r²SCAN+rVV10 run on Cd4Te3Se (space group R3m) finished: mean electron mass = 0.11 electron masses
r2SCAN meta-GGA run on MgAlF5 (space group Immm) finished: mean electron mass = 0.56 electron masses
TASK run on CsMgSb (space group P4/nmm) finished: mean electron mass = 0.34 electron masses
r2SCAN meta-GGA run on SrCaMgPBi (space group Cmc21) finished: mean electron mass = 0.34 electron masses